formula	symmetry	theory	result
Hf$_{2}$Au	#139	HSE06+D3	conventional cell volume 117.7 Å³; number of formula units Z 2
Sc$_{3}$ZrAs$_{3}$S	#123	r2SCAN meta-GGA	conventional cell volume 158.4 Å³; number of atoms in the cell 8; volume per atom 19.80 Å³
YNi$_{4}$In	#216	DFT (PBE)	conventional cell volume (24 atoms) 352.3 Å³
wurtzite BP	-	DFT (PBE)	conventional cell volume 46.98 Å³; number of formula units Z 2; volume per atom 11.74 Å³
TaMoS$_{2}$Se$_{2}$	#156	PBE+D3(BJ)	conventional cell volume (6 atoms) 115.8 Å³
BiIn$_{2}$GaO$_{6}$	#146	MACE-MPA-0+D3(BJ) (machine-learned potential)	conventional cell volume (hexagonal axes, Z = 3) 382.4 Å³
Hf$_{2}$ZnN	#166	r2SCAN meta-GGA	conventional cell volume (hexagonal axes) 183.5 Å³; number of formula units Z 3; volume per atom 15.29 Å³
LiCoAs	#129	r2SCAN meta-GGA	conventional cell volume 86.10 Å³; number of formula units Z 2; volume per atom 14.35 Å³
hauerite (MnS$_{2}$)	#205	SCAN	conventional cell volume 220.2 Å³; number of atoms in the cell 12; volume per atom 18.35 Å³
TaNi$_{7}$	#187	HSE06 hybrid DFT	conventional cell volume (8 atoms) 89.84 Å³
Ni$_{6}$Co$_{2}$Cu$_{3}$Al	#71	EAM (force field)	conventional cell volume (24 atoms) 276.0 Å³
Mo4Al2CO	P-3m1	DFT (PBEsol)	conventional cell volume (Z = 1) 102.4 Å³
Ta$_{7}$Cu$_{6}$	#166	EAM (force field)	conventional cell volume (hexagonal axes, Z = 3) 582.1 Å³; volume per atom 14.93 Å³
Pt$_{2}$Ni$_{4}$AlGe$_{5}$	#139	HSE06 hybrid DFT	conventional cell volume (Z = 2) 320.9 Å³
Pd$_{5}$S	#12	HSE06 hybrid DFT	conventional cell volume (Z = 2) 177.8 Å³; volume per atom 14.81 Å³
HfTi$_{2}$Os$_{3}$Al$_{6}$	#44	PET-OMat-S (machine-learned potential)	conventional cell volume (Z = 2) 362.9 Å³